DFT results

Within self-consistent phonons (a learned potential corrected by r²SCAN, on DFT's structure as the potential relaxed it when warm), rhombohedral TlAgSb2Te4 [R-3m] (temperature: 600) is found to have an anharmonicity measure σ^A at 600 K without zero-point motion (SCPH, r2SCAN-corrected potential) of 0.54.